{"compound": "monoclinic Nb2Mo4Ge3C3", "space_group": "C2/c, no. 15", "method": "r²SCAN", "distance to the convex hull [meV per atom]": 64, "E_coh per atom [eV per atom]": 6.08, "total DOS at the Fermi energy [per eV per atom]": 0.59, "γ_band [mJ/(mol K²)]": 16.6, "theoretical density [g cm⁻³]": 8.39}
{"compound": "orthorhombic Y2Ni5Pt5", "space_group": "Pmmm, no. 47", "method": "r²SCAN", "distance to the convex hull [meV per atom]": 53, "E_coh per atom [eV per atom]": 5.60, "total DOS at the Fermi energy [per eV per atom]": 0.66, "γ_band [mJ/(mol K²)]": 18.7, "theoretical density [g cm⁻³]": 12.7, "energy of formation including the spin-orbit interaction [eV per atom]": -0.589}
{"compound": "Ca3AgGa3Si2", "space_group": "P-62m", "method": "r²SCAN", "distance to the convex hull [meV per atom]": 78, "E_coh per atom [eV per atom]": 3.47, "total DOS at the Fermi energy [per eV per atom]": 0.18, "γ_band [mJ/(mol K²)]": 3.69, "theoretical density [g cm⁻³]": 4.44}
{"compound": "amorphous 47.9TiO2–19.8Al2O3–32.3HfO2 (mol%)", "method": "r2SCAN+rVV10", "remark": "a learned potential made the glass", "vibrational entropy S_vib at 300 K [k_B per atom]": 2.01, "ZPE [meV per atom]": 77.9}
{"compound": "rhombohedral Hf3NbS8", "space_group": "R-3m, no. 166", "method": "r2SCAN+rVV10", "distance to the convex hull [meV per atom]": 52, "E_coh per atom [eV per atom]": 5.90, "total DOS at the Fermi energy [per eV per atom]": 0.18, "γ_band [mJ/(mol K²)]": 5.2, "theoretical density [g cm⁻³]": 5.54, "energy of formation including the spin-orbit interaction [eV per atom]": -1.607}
{"compound": "CaTi2O4-type iron(II,III) oxide (Fe3O4)", "method": "r2SCAN+U", "molar heat capacity at constant volume at 50 K [J/(mol K)]": 16.8, "molar heat capacity at constant volume at 100 K [J/(mol K)]": 53.2, "molar heat capacity at constant volume at 200 K [J/(mol K)]": 111.3, "molar heat capacity at constant volume at 298 K [J/(mol K)]": 139.3, "molar heat capacity at constant volume at 600 K [J/(mol K)]": 164.5, "molar heat capacity at constant volume at 1000 K [J/(mol K)]": 170.8, "measured": "Fe3O4 (magnetite, Fd-3m): heat capacity = 150.89 J/(mol K) (298 K)"}
{"compound": "MnHfF6", "space_group": "R-3", "method": "r2SCAN+U", "molar heat capacity at constant volume at 50 K [J/(mol K)]": 48.0, "molar heat capacity at constant volume at 100 K [J/(mol K)]": 98.4, "molar heat capacity at constant volume at 200 K [J/(mol K)]": 148.8, "molar heat capacity at constant volume at 298 K [J/(mol K)]": 171.2, "molar heat capacity at constant volume at 600 K [J/(mol K)]": 191.2, "molar heat capacity at constant volume at 1000 K [J/(mol K)]": 196.0}
{"compound": "amorphous 26.6In2O3–34.2SnO2–22.8GeO2–16.5ZrO2 (mol%)", "method": "r2SCAN+rVV10", "remark": "a learned potential made the glass", "vibrational entropy S_vib at 300 K [k_B per atom]": 2.47, "ZPE [meV per atom]": 67.4}
{"compound": "Cr3Si-type Nb3Si", "method": "PBEsol+DMFT", "Sommerfeld constant [mJ/(mol K²)]": 13.040, "measured": "Sommerfeld coefficient = 24 mJ/(mol K²) (A15)"}
{"compound": "cubic ScTiIrNi (110) surface", "space_group": "F-43m, no. 216", "system": "thickness t = 10.9 Å", "method": "PBEsol+DMFT", "Sommerfeld constant [mJ/(mol K²)]": 9.016}
{"compound": "tetragonal Mg4PdAg3", "space_group": "P4/mmm, no. 123", "method": "r²SCAN", "distance to the convex hull [meV per atom]": 1, "E_coh per atom [eV per atom]": 2.78, "total DOS at the Fermi energy [per eV per atom]": 0.28, "γ_band [mJ/(mol K²)]": 5.20, "theoretical density [g cm⁻³]": 6.27}
{"compound": "orthorhombic Mg11Pt4In9", "space_group": "Cmmm, no. 65", "method": "r²SCAN", "distance to the convex hull [meV per atom]": 48, "E_coh per atom [eV per atom]": 3.05, "total DOS at the Fermi energy [per eV per atom]": 0.31, "γ_band [mJ/(mol K²)]": 17.5, "theoretical density [g cm⁻³]": 7.03, "energy of formation including the spin-orbit interaction [eV per atom]": -0.404}